DFT results

When Y4CTe2Se (P2/m) is calculated with r2SCAN, the mean Bader charge (Y) is 1.72 e, the mean Bader charge (C) is -2.45 e, the mean Bader charge (Te) is -1.41 e and the mean Bader charge (Se) is -1.60 e. We ran r2SCAN+rVV10 on black P (No. 64) (at 300 kelvin) and found that its cubic forces at classical thermal displacements percent of harmonic is 14, its four phonon percent of heat carrying phonons scattering is 10 and its tunnelling percent of conductivity is 0.00. When Hf$_2$CTe (No. 166) is calculated with r2SCAN, the resistivity from phonons at 300 K (in the basal plane) is 27.57 μΩ cm, the resistivity from phonons at 300 K (along c) is 119.2 μΩ cm, the electron-phonon coupling constant λ is 0.264 and the electrons' mean free path at 300 K is 8.366 nm. We ran r2SCAN+rVV10 on MoGe$_2$(001) [Pnma] grown on Li$_2$Se(110) [Fm$\bar{3}$m] and found that its shortest distance across is 2.58 Å and its interface dipole is 0.82 eV. We ran r2SCAN+rVV10 on LaInGeSe$_4$ (No. 4) and found that its energy above hull is 120 meV/atom, its cohesive energy is 4.16 eV/atom and its density is 5.36 g/cm³. When the (12$\bar{1}$) facet of LiYSiO$_4$ (No. 14) (Li-terminated, with O, O, 2 O, 2 O, O, O and LiY$_2$Si$_2$ beneath) is calculated with r2SCAN, the outer atoms move out from slab middle (Li) is -0.28 Å. We ran r2SCAN with HSE06 band edges on the β-Ga$_2$O$_3$(001)–IrSi interface (remark: this method failed its lab check) and found that its electron barrier is 0.36 eV and its hole barrier is 3.82 eV. When Al on Hf's site next to F on O's site in monoclinic HfO2 (P21/c) is calculated with PBE0 (remark: the host may rearrange around Al_Hf–F_O(+2); the host may rearrange around Al_Hf(+1)), the binding energy (positive if they attract) (Al_Hf(+1) + F_O(+1) → Al_Hf–F_O(+2)) is -0.03 eV. We ran r2SCAN on the (10$\bar{1}$1) facet of Zr$_5$Sn$_3$N (No. 193) (terminated by half a layer of ZrSn, with ZrSn and ZrSn beneath) and found that its work function is 3.79 eV. We ran r2SCAN with HSE06 band edges on a Ca monovacancy (V$_\text{Ca}$) in Ca$_2$LaNbO$_6$ (No. 7) (on the 2a site, fractional coordinates 0.23, 0.25, 0.75) (remark: further charges may be stable) and found that its unpaired electrons (charge +4) is 0.00, its unpaired electrons (charge +2) is 0.00 and its unpaired electrons (charge -2) is 0.00. When ZrTiN$_2$ (No. 187) is calculated with PBEsol, the formation energy is -1.80 eV per atom. We ran r2SCAN on CaIrIn$_2$Al$_2$ (No. 51) and found that its interband ε2 (3 eV) is 18 and its interband ε2 (5 eV) is 7.8. When Cd$_3$ZnTe$_4$ (No. 121) is calculated with r2SCAN+rVV10, the bulk over shear modulus is 2.84, the longitudinal sound speed is 3.38 km/s, the transverse sound speed is 1.65 km/s, the mean sound speed is 1.86 km/s, the Debye temperature is 173 K and the minimum lattice thermal conductivity is 0.36 W/(m K). When Sn2Te3 (Pnma) is calculated with r2SCAN+rVV10, the computed band gap is 0.00 eV. When Rb$_2$CdNiF$_6$ (No. 225) is calculated with r2SCAN+U, the Neel temperature is 2.9 K, the mean field temperature is 7.2 K, the Curie Weiss temperature is -20 K, the magnon bandwidth is 3.6 meV, the fastest magnon speed is 2.3 km/s and the slowest magnon speed is 0.52 km/s. We ran r2SCAN+rVV10 on Na3Nd2AcTe6 (C2/m) (remark: 4f levels left out) and found that its energy above hull is 4 meV/atom, its density is 5.49 g/cm³ and its formation energy with spin-orbit coupling is -1.582 eV/atom. When MgCo$_3$O$_6$ (No. 5) is calculated with r2SCAN+U, the formation energy is -1.48 eV per atom. We ran r2SCAN on a neutral Cr vacancy in CrAu5 (Cmmm) (24-atom cell, Au-rich) and found that its formation energy is 0.41 eV. When CuGeO$_3$ (No. 55) is calculated with r2SCAN, the electron density of states mass is 15 m_e, the effective density of conduction states at 300 K is 1.5e+21 per cm³, the distance to the next conduction band of its spin is 0.00 eV, the hole mass is 10 m_e, the hole density of states mass is 7.6 m_e and the effective density of valence states at 300 K is 5.2e+20 per cm³. When Eu$_3$AuO$_6$ (No. 2) is calculated with r2SCAN, the shear modulus is 55.4 GPa, the Young's modulus is 145 GPa, the Poisson ratio is 0.31, the density is 8.72 g/cm³, the hydrostatic bulk modulus is 123 GPa and the universal anisotropy index is 0.93. When MgTiNi$_2$Sb$_2$ (No. 122) is calculated with r2SCAN + SOC (remark: The undoped crystal's own electrons and holes change the coefficient by 10 μV/K or more up to 10¹⁹ per cm³ at 600 K and up to 10²⁰ at 900 K, and the second set's often at heavier doping and lower temperature too. Those values hang on the gap, and on giving electrons and holes the same relaxation time. HSE06 gives these bands a gap of 0.54 eV), the undoped Seebeck coefficient with scattering by density of states (300 K) is 461 μV/K, the undoped Seebeck coefficient with scattering by density of states (600 K) is 204 μV/K and the undoped Seebeck coefficient with scattering by density of states (900 K) is 140 μV/K. We ran r2SCAN+rVV10 shifted to the HSE06 gap on Sr2CaSbN (P4/mmm) and found that its refractive index at long wavelengths is 2.84, its electronic permittivity is 8.07, its refractive index at 589 nm is 3.29, its birefringence at long wavelengths is 0.119, its birefringence at 589 nm is 0.151 and its onset of direct absorption at 1 per μm is 0.92 eV. We ran r2SCAN+rVV10 with HSE06 band edges on Sm replacing Ag in silver zinc indium selenide AgZnInSe3 (Cm) (growth conditions most conducive to defect formation) (remark: further charges may be stable) and found that its formation energy with Fermi level at valence band top (charge +2) is 1.18 eV, its formation energy with Fermi level at valence band top (charge +1) is 2.07 eV and its formation energy with Fermi level at valence band top (charge 0) is 3.01 eV. When Mn$_2$ZnC (No. 194) is calculated with r2SCAN, the bulk modulus is 141 GPa.